Computed values

crystal & symmetry & case & theory & remark & result \\
\hline
tetragonal Ca$_2$Pd$_2$AgIn$_5$ & P4/mbm, tetragonal & - & DFT-r2SCAN & - & bare intraband plasma frequency ħω_p 4.94 eV; smallest eigenvalue of the unscreened plasma frequency tensor 4.53 eV; position of the lowest plasmon resonance 11.36 eV; localised surface plasmon Q factor (−ε$_1$/ε$_2$) for 633 nm light 0.92; solar absorptance of an opaque sample 26 %; fraction of daylight transmitted by a 10-nm-thick film 30 % \\
Hf2Ge & I4/mcm & Ge 3d core level, reference: germanium, in space group 227 & DFT-r2SCAN & - & binding energy relative to the Fermi level 28.33 eV; core-level binding energy shift -1.03 eV; initial-state contribution to the core-level shift -0.86 eV; final-state screening contribution to the chemical shift -0.17 eV \\
C5H7BrO2Pd & P-1 & - & r2SCAN+rVV10 & - & modulus of rigidity (G) 7.0 GPa; Young's modulus 17.8 GPa; Poisson's ratio 0.27; theoretical density 2.72 g/cm^3; bulk modulus (K) 12.4 GPa; universal elastic anisotropy (A$_U$) 1.5 \\
monoclinic CuZn$_2$IrO$_6$ & P2$_1$/c, monoclinic & - & r2SCAN+U & - & magnitude of m$_s$(Cu) with SOC 0.57 μ_B; magnitude of m$_s$(Ir) with SOC 0.84 μ_B; net μ$_{spin}$ (SOC) 0.05 μB per formula unit \\
W3Co2Al3 & P-62m & - & DFT-PBEsol & - & theoretical bandgap energy 0.00 eV \\
CuSbS2 & Pnma & - & r2SCAN+rVV10 & - & EFG V$_{zz}$ (Cu) -2.71 ×10²¹ V/m²; EFG asymmetry parameter η at the Cu site 0.49; Cu quadrupolar coupling magnitude 14.4 MHz; position of the highest-frequency peak in the copper NQR spectrum 7.49 MHz; EFG V$_{zz}$ (Sb) -13.3 ×10²¹ V/m²; EFG asymmetry parameter η at the Sb site 0.36 \\
V2CoRh & P4/mmm & - & DFT-r2SCAN & - & spectral reflectance R(λ) at 450 nm 64 %; spectral reflectance R(λ) at 550 nm 60 %; spectral reflectance R(λ) at 633 nm 61 %; spectral reflectance R(λ) at 650 nm 62 % \\
orthorhombic CH$_5$N$_5$O & Fdd2, orthorhombic & - & r2SCAN+rVV10 & - & avg. Bader charge (C) 1.87 e; avg. Bader charge (H) 0.52 e; avg. Bader charge (O) -1.30 e; avg. Bader charge (N) -0.63 e \\
monoclinic Sr$_3$Ta$_2$O$_8$ & C2/c, monoclinic & at 300 K & DFT-r2SCAN & - & ω at 50% κ$_{ph}$ accumulation 43 1/cm; ω at 90% κ$_{ph}$ accumulation 115 1/cm \\
monoclinic Ca$_2$AmSbO$_6$ & Pc, monoclinic & - & DFT-r2SCAN & - & 5p-projected electron count per Sb site in the occupied bands 1.0; mean energy of the filled antimony 5p states measured from the valence band edge -5.64 eV; 2p-projected electron count per O site in the occupied bands 5.1; mean energy of the filled oxygen 2p states measured from the valence band edge -3.38 eV \\
triclinic CaSi$_2$O$_5$ & P$\bar{1}$, triclinic & aluminum on the silicon site, site 1a at 0 0 0 & r2SCAN with HSE06 band edges & further charges may be stable & 0–0 transition energy for electron capture starting from charge state 0 5.32 eV; E$_{rel}$ (e⁻ capture at q = 0) 1.61 eV; avg. phonon energy (e⁻ capture at q = 0) 81 meV; lower bound on the Huang–Rhys factor S for electron capture in charge state 0 19.8; classical barrier for nonradiative electron capture in the 0 charge state 2.12 eV; vertical emission energy for radiative electron capture by the 0 state 3.70 eV \\
cubic InGa$_3$N$_4$ & P$\bar{4}$3m, cubic & - & DFT-r2SCAN & - & strongest infrared line wavenumber 516 1/cm; I$_{IR}$ of the strongest band 7414 km/mol; sum of IR intensities 7463 km/mol; largest ω$_{LO}$ among the polar modes 688 1/cm \\